DFT results

* Tl<sub>2</sub>AgFeF<sub>6</sub> (R-3): r2SCAN+U calculated bandgap energy 2.22 eV